1. monoclinic Ca<sub>2</sub>Zn<sub>3</sub>Al (space group Cm, No. 8): r2SCAN ρ(300 K) 22.0 micro-ohm cm
2. orthorhombic TaTiGe<sub>2</sub>Si<sub>2</sub> (space group Amm2, No. 38): PBEsol ρ(300 K) 21.2 micro-ohm cm
3. hexagonal Sc<sub>3</sub>CoAl<sub>3</sub>Ge<sub>2</sub> (space group P-62m, No. 189): r2SCAN ρ(300 K) 32.9 micro-ohm cm
4. tetragonal CaPd<sub>2</sub>Ge<sub>2</sub> (space group I4/mmm, No. 139): r2SCAN ρ(300 K) 24.0 micro-ohm cm
5. hexagonal Zr<sub>3</sub>In (space group P6<sub>3</sub>/mmc, No. 194): PBEsol ρ(300 K) 64.3 micro-ohm cm
6. rhombohedral LaScSe<sub>2</sub> (space group R-3m, No. 166), on the lattice of YScSe2: PBEsol ρ(300 K) 18.2 micro-ohm cm
7. orthorhombic Ti<sub>3</sub>Nb (space group Cmcm, No. 63): r2SCAN ρ(300 K) 107.0 micro-ohm cm
8. half-Heusler MgPdSb: r2SCAN ρ(300 K) 10.0 micro-ohm cm